Simulation summary

HSE06 + spin-orbit coupling gives electrons in CdAs2 in I4122 a S at carrier concentration 1e+18 cm⁻³ and T = 300 K of -347 μV K⁻¹, a S at carrier concentration 1e+19 cm⁻³ and T = 300 K of -169 μV K⁻¹ and a S at carrier concentration 1e+20 cm⁻³ and T = 300 K of -59 μV K⁻¹.
r²SCAN+U+rVV10 gives Tl$_{4}$VBr$_{7}$ in C2/m a net magnetic moment μ of 0.00 μ_B/atom.
r2SCAN predicts that VCo in P2$_{1}$/m has a crystal density of 7.947 g/cm^3, a mean nearest-neighbour (NN) spacing of 2.334 angstrom, a length of lattice vector a of 2.552 angstrom, a lattice constant b of 4.135 angstrom, a unit-cell edge length c of 4.382 angstrom and a conventional-cell β of 96.69 deg.
r2SCAN predicts that NbVB3 in Cmcm has a heat of formation of -0.82 eV atom⁻¹.
r2SCAN gives PtAuGe$_{3}$ in C2/m an unscreened free-electron (Drude) plasma energy of 4.64 eV, a minimum unscreened ħω_p over polarizations of 3.54 eV, a lowest plasmon frequency of 16.96 eV, a LSPR quality factor −ε′/ε″ (λ = 633 nm) of 0.15, a solar-weighted absorptance of an optically thick sample of 35 % and a luminous transmittance of a 10 nm thick film of 18 %.
r2SCAN gives KPd$_{2}$F$_{5}$ in Pnma a centroid of the K-projected phonon DOS of 103 cm-1, a centroid of the Pd-projected phonon DOS of 174 cm-1 and a centroid of the F-projected phonon DOS of 285 cm-1.
r²SCAN+U gives the point defect V$_{O}^{0}$ in brownmillerite-type Ca$_{2}$MnAlO$_{5}$ (O-rich chemical potential, lattice site 8c, frac. coords. [0.01, 0.75, 0.24]) a defect formation energy without geometry optimisation of 4.65 eV and a Δμ$_{tot}$ of 2 μ_B.
r2SCAN predicts that AuSbF$_{6}$ in Fm$\bar{3}$m has a band-gap shift per unit pressure of -143 meV/GPa, a theoretical band-gap deformation potential dE_g/d ln V of 4.58 eV, a theoretical hydrostatic deformation potential of the lowest direct gap (dE/d ln V) of 4.57 eV and an inverse volume compressibility of 32.1 GPa.
r2SCAN gives Nb$_{3}$MoB$_{8}$ in P6/mmm a theoretical VBM–CBM gap of 0.00 eV.
r2SCAN predicts that Ag$_{2}$InS$_{3}$ in Fdd2 has an average QTAIM atomic volume of Ag of 21.6 Å3, an average QTAIM atomic volume of In of 19.1 Å3 and an average QTAIM atomic volume of S of 27.1 Å3.
r2SCAN gives La3ZnSn3 in C2/m an electric field gradient V$_{zz}$ at Zn of 1.22 ×10²¹ V/m², an asymmetry parameter η of the Zn EFG tensor of 0.76, a Zn quadrupolar coupling constant C$_{Q}$ (absolute value) of 3.61 MHz and a highest pure quadrupole resonance frequency of zinc of 0.992 MHz.
HSE06 + spin-orbit coupling gives mobile holes (h⁺) in ordered Hf$_{0.5}$Ti$_{0.5}$O$_{2}$ in I$\bar{4}$m2 a S at carrier concentration 1e+18 cm⁻³ and T = 600 K of 772 μV K⁻¹, a S at carrier concentration 1e+19 cm⁻³ and T = 600 K of 573 μV K⁻¹, a S at carrier concentration 1e+20 cm⁻³ and T = 600 K of 376 μV K⁻¹ and a S at carrier concentration 1e+21 cm⁻³ and T = 600 K of 191 μV K⁻¹.
r2SCAN predicts that amorphous Ti71La17Hf12 oxide (remark: a learned potential made the glass) has an ε$_{s}$ of 30.094.
r2SCAN gives La$_{2}$Pt$_{3}$Ga$_{4}$Al in P$\bar{4}$m2 a DOS(E$_{F}$) of 0.55 per eV per atom.
LDA gives MnFe$_{8}$Ni$_{3}$ in Pmmm (remark: doubtful: it includes the strain energy of another functional's geometry) a heat of formation of 0.13 eV atom⁻¹.
r²SCAN+rVV10 with HSE06 band edges predicts that the point defect Mn$_{Mo}$ in bulk Janus 2H-molybdenum sulfide selenide has a charge-state transition level (+1/0) referenced to the VBM of 0.06 eV, a charge-state transition level (+1/0) under the CBM of 1.31 eV, a charge-state transition level (0/−1) referenced to the VBM of 0.87 eV, a charge-state transition level (0/−1) under the CBM of 0.49 eV, a charge-state transition level (−1/−2) referenced to the VBM of 1.30 eV and a charge-state transition level (−1/−2) under the CBM of 0.07 eV.
r²SCAN+rVV10 predicts that an amorphous solid of 20.3% PbO, 5.2% Bi2O3, 4.9% Al2O3, 69.6% SiO2 by moles (remark: a learned potential made the glass) has a volumetric mass density of 4.27 g/cm^3.
r2SCAN predicts that Rb4CePa3O12 in Im-3m has a heat of formation of -3.15 eV atom⁻¹.
HSE06 predicts that the point defect N$_{S}$ in hexagonal gallium(III) sulfide (6a position with (x, y, z) = (0.0, 0.35, 0.87)) (remark: further charges may be stable) has a charge-state transition level (0/−1) referenced to the VBM of 0.39 eV and a charge-state transition level (0/−1) under the CBM of 2.54 eV.
r²SCAN+rVV10 gives ordered GaTe$_{0.25}$Se$_{0.75}$ in P6$_{3}$mc (T = 600 K) a median mean free path (MFP) of heat-conducting phonons of 49 nm, a median v$_{g}$ (heat carriers) of 2.0 km/s and a median lifetime of heat-carrying phonons of 19 ps.
r²SCAN+rVV10 predicts that PdIn6Sb2 in P-62m has a reflectance (λ = 450 nm) of 73 %, a reflectance (λ = 550 nm) of 74 %, a reflectance (λ = 633 nm) of 76 % and a reflectance (λ = 650 nm) of 76 %.
r²SCAN+D3(BJ)-ATM gives Ba$_{2}$CuO$_{2}$F in R$\bar{3}$m (biaxially strained by +1% in the (0001) plane) a strain energy per atom of 0.840 meV per atom and a mean in-plane normal stress in the tension-positive convention of 0.620 GPa.
r2SCAN predicts that Ba2As2TeO9 in P-1 has a single-crystal elastic constant C11 of 91.8 GPa, a single-crystal elastic constant C12 of 21.6 GPa, a single-crystal elastic constant C13 of 32.2 GPa, a single-crystal elastic constant C22 of 97.7 GPa, a single-crystal elastic constant C23 of 31.1 GPa and a single-crystal elastic constant C33 of 74.5 GPa.
r²SCAN + spin-orbit coupling gives mobile holes (h⁺) in strontium yttrium tantalate in P2$_{1}$/c (remark: The holes are so heavy that they may hop rather than move in bands, which the calculation assumes) a S at carrier concentration 1e+18 cm⁻³ and T = 900 K of 910 μV K⁻¹, a S at carrier concentration 1e+19 cm⁻³ and T = 900 K of 712 μV K⁻¹, a S at carrier concentration 1e+20 cm⁻³ and T = 900 K of 514 μV K⁻¹ and a S at carrier concentration 1e+21 cm⁻³ and T = 900 K of 316 μV K⁻¹.